Calculated properties

## RbCr5S8 (space group C2/m), 300 K
r2SCAN results
50% thermal conductivity accumulation frequency at 100 nm grain size: 118 1/cm
90% thermal conductivity accumulation frequency at 100 nm grain size: 217 1/cm

## Cu2BeSnTe4 (space group I-4), 600 K
r2SCAN+rVV10 results
50% thermal conductivity accumulation frequency at 100 nm grain size: 44 1/cm
90% thermal conductivity accumulation frequency at 100 nm grain size: 81 1/cm

## melilite-type Gd2Be2GeO7, 300 K
r2SCAN results
50% thermal conductivity accumulation frequency at 100 nm grain size: 70 1/cm
90% thermal conductivity accumulation frequency at 100 nm grain size: 279 1/cm

## cobalt tellurite (space group Pnma), 300 K
r2SCAN+U results
50% thermal conductivity accumulation frequency at 100 nm grain size: 70 1/cm
90% thermal conductivity accumulation frequency at 100 nm grain size: 266 1/cm

## melilite-type Pr2Be2GeO7, 600 K
r2SCAN results
50% thermal conductivity accumulation frequency at 100 nm grain size: 71 1/cm
90% thermal conductivity accumulation frequency at 100 nm grain size: 249 1/cm

## ordered ZnSe0.5S0.5 (space group R3m), 600 K
r2SCAN results
50% thermal conductivity accumulation frequency at 100 nm grain size: 61 1/cm
90% thermal conductivity accumulation frequency at 100 nm grain size: 114 1/cm

## SrRu3O9 (space group P21/m), 300 K
r2SCAN results
50% thermal conductivity accumulation frequency at 100 nm grain size: 93 1/cm
90% thermal conductivity accumulation frequency at 100 nm grain size: 227 1/cm

## Ca2ScAlS5 (space group Cmc21), 600 K
r2SCAN results
50% thermal conductivity accumulation frequency at 100 nm grain size: 94 1/cm
90% thermal conductivity accumulation frequency at 100 nm grain size: 291 1/cm

## La3CuO2S3 (space group Pnma), 600 K
r2SCAN results
50% thermal conductivity accumulation frequency at 100 nm grain size: 53 1/cm
90% thermal conductivity accumulation frequency at 100 nm grain size: 150 1/cm

## Li3AlSiO5 (space group Pna21), 600 K
r2SCAN results
50% thermal conductivity accumulation frequency at 100 nm grain size: 109 1/cm
90% thermal conductivity accumulation frequency at 100 nm grain size: 283 1/cm

## VCoGe (space group F-43m), 600 K
r2SCAN results
50% thermal conductivity accumulation frequency at 100 nm grain size: 136 1/cm
90% thermal conductivity accumulation frequency at 100 nm grain size: 258 1/cm

## Sr4RhNbO8 (space group Cmmm), at 300 K
r2SCAN results
50% thermal conductivity accumulation frequency at 100 nm grain size: 121 1/cm
90% thermal conductivity accumulation frequency at 100 nm grain size: 506 1/cm